formula  symmetry  method  result
Cu2HgSnSe2Te2  Fmm2  PET-OMat-S (machine-learned potential)  unit cell volume 904.5 Å³; number of atoms in the cell 32
Cu2NbN2Br  P-6m2  SevenNet-l3i5 (machine-learned potential)  unit cell volume (Z = 1) 81.23 Å³; volume per atom 13.54 Å³
Cr2Rh3  I4/mmm  r2SCAN  unit cell volume 128.4 Å³; number of atoms in the cell 10
platinum digermanide  Cmce  r2SCAN  unit cell volume (24 atoms) 419.0 Å³; volume per atom 17.46 Å³